Simulation summary

At the r2SCAN+rVV10 level, Cmcm Gd3NbO7(100) on R32 Ga7Te10(01-12) shows a shortest nearest-neighbor distance across the interface of 1.86 Å. At the r2SCAN+rVV10 level, cubic ZnAl<sub>2</sub>O<sub>4</sub>(111)/hexagonal MoS<sub>2</sub>(0001) shows a shortest nearest-neighbor distance across the interface of 2.27 Å. According to r2SCAN+rVV10, orthorhombic Ni<sub>2</sub>Si(100)/monoclinic SrSiO<sub>3</sub>(100), lattice match 2 has a shortest nearest-neighbor distance across the interface of 1.91 Å and an interfacial dipole shift of 1.88 eV. According to r2SCAN+rVV10, cubic Ta(110)/hexagonal BeO(11-20) has a shortest nearest-neighbor distance across the interface of 2.21 Å and an interfacial dipole shift of 1.49 eV.